With DFT-PBEsol, we obtain for Hf2Zn2Sn (Cmmm) a V/N of 18.0 Å³ per atom. Calculations on tetragonal TiAu4 (I4/m) with r²SCAN+SOC yield a near-Fermi-level density of states (DOS, window half-width ≈ 0.2 eV) of 0.626 states/eV per atom.